{"compound": "ThB2O5", "space_group": "C2/c", "method": "r2SCAN meta-GGA", "vibrational entropy S_vib at T = 50 K [J/(mol K)]": 12.8, "vibrational entropy S_vib at T = 100 K [J/(mol K)]": 43.2, "vibrational entropy S_vib at T = 200 K [J/(mol K)]": 99.2, "vibrational entropy S_vib at T = 298 K [J/(mol K)]": 144.8, "vibrational entropy S_vib at T = 600 K [J/(mol K)]": 247.2, "vibrational entropy S_vib at T = 1000 K [J/(mol K)]": 336.8}